First-principles data

Within r2SCAN meta-GGA, ULa3O6Cl3 [P6_3/m] is found to have an elastic constant (C11) of 129 GPa, an elastic constant (C12) of 59.3 GPa, an elastic constant (C13) of 46.4 GPa, an elastic constant (C33) of 192 GPa and an elastic constant (C44) of 39.1 GPa.
the lanthanum magnesium oxide La3MgO [Pmmm] was studied in r2SCAN+rVV10, where its elastic constant (C11) equals 79.5 GPa, its elastic constant (C12) equals 35.6 GPa, its elastic constant (C13) equals 21.5 GPa, its elastic constant (C22) equals 99.1 GPa, its elastic constant (C23) equals 26.7 GPa and its elastic constant (C33) equals 75.0 GPa.
Cu3TiO4 [C2/m] was studied in r2SCAN+U, where its elastic constant (C44) equals 45.7 GPa, its elastic constant (C55) equals 14.5 GPa, its elastic constant (C66) equals 26.7 GPa, its elastic constant (C15) equals 39.2 GPa, its elastic constant (C25) equals 8.6 GPa and its elastic constant (C35) equals 15.3 GPa.
Nd3Si2S8I [C2/c] was studied in r2SCAN meta-GGA, where its elastic constant (C11) equals 85.3 GPa, its elastic constant (C12) equals 38.1 GPa, its elastic constant (C13) equals 30.9 GPa, its elastic constant (C22) equals 80.4 GPa, its elastic constant (C23) equals 45.6 GPa and its elastic constant (C33) equals 95.8 GPa.
Within r2SCAN meta-GGA, the lithium calcium rhenium nitride LiCa2ReN4 [P2_1/m] is found to have an elastic constant (C46) of -12.0 GPa.
ZnSrSbF [P4/nmm] was studied in r2SCAN meta-GGA, where its elastic constant (C11) equals 114 GPa, its elastic constant (C12) equals 18.8 GPa, its elastic constant (C13) equals 34.4 GPa, its elastic constant (C33) equals 65.3 GPa, its elastic constant (C44) equals 10.9 GPa and its elastic constant (C66) equals 16.1 GPa.
Within r2SCAN+U and HSE06, the strontium copper cobalt fluoride SrCuCoF6 [C2] is found to have an elastic constant (C11) of 103 GPa, an elastic constant (C12) of 52.9 GPa, an elastic constant (C13) of 57.6 GPa, an elastic constant (C22) of 113 GPa, an elastic constant (C23) of 55.4 GPa and an elastic constant (C33) of 81.5 GPa.
Sr2MgRh4Sn3 intermetallic [P-4m2] was studied in r2SCAN meta-GGA, where its elastic constant (C11) equals 134 GPa, its elastic constant (C12) equals 62.0 GPa, its elastic constant (C13) equals 82.8 GPa, its elastic constant (C33) equals 130 GPa, its elastic constant (C44) equals 32.6 GPa and its elastic constant (C66) equals 39.9 GPa.
Within r2SCAN meta-GGA, α-silver metavanadate is found to have an elastic constant (C44) of 8.0 GPa, an elastic constant (C55) of 11.8 GPa, an elastic constant (C66) of 11.7 GPa, an elastic constant (C15) of 4.9 GPa, an elastic constant (C25) of 4.2 GPa and an elastic constant (C35) of 10.2 GPa.
Mn4OF8 [Cc] was studied in r2SCAN+U, where its elastic constant (C11) equals 64.8 GPa, its elastic constant (C12) equals 31.8 GPa, its elastic constant (C13) equals 27.0 GPa, its elastic constant (C22) equals 45.6 GPa, its elastic constant (C23) equals 7.6 GPa and its elastic constant (C33) equals 74.6 GPa.
the tantalum gallium phosphide Ta5GaP2 [I4/mcm] was studied in r2SCAN meta-GGA, where its elastic constant (C11) equals 354 GPa, its elastic constant (C12) equals 150 GPa, its elastic constant (C13) equals 140 GPa, its elastic constant (C33) equals 389 GPa, its elastic constant (C44) equals 127 GPa and its elastic constant (C66) equals 124 GPa.
the calcium titanium oxide CaTi2O4 [Pmmn] was studied in r2SCAN+U, where its elastic constant (C44) equals 44.8 GPa, its elastic constant (C55) equals 97.1 GPa and its elastic constant (C66) equals 35.1 GPa.